Q: What does r2SCAN give for Sc6Ge2As3Te [C2/m]?
A: The main component V_zz of the EFG tensor at Ge is 6.48 ×10²¹ V/m², the EFG asymmetry (Ge) is 0.57, the magnitude of e²qQ/h at the Ge site is 30.7 MHz, the frequency of the uppermost Ge NQR line is 4.98 MHz, the main component V_zz of the EFG tensor at Te is 2.60 ×10²¹ V/m² and the EFG asymmetry (Te) is 0.03.

Q: What does vdW-DF give for Mg3Ni2PdGa3 [P-6] (+2% axial strain along [11-20] at fixed cross-section)?
A: The density of states within about 0.2 eV of the Fermi energy is 0.440 states/eV per atom.